DFT results

compound; space group; method; result
ScTaGeO; P-6m2, hexagonal; MACE-MPA-0 (machine-learned potential); "unit cell volume 115.0 Å³; number of atoms in the cell 8; volume per atom 14.37 Å³"
LaNiSb3; I4mm; r2SCAN; "unit cell volume 258.0 Å³; number of atoms in the cell 10"
GaIn3N4; Pmn2_1, orthorhombic; r2SCAN; "cell volume 230.7 Å³; number of formula units Z 2"
Ta2OTe4Br10; P-1; r2SCAN+rVV10; volume of the conventional unit cell (17 atoms) 528.2 Å³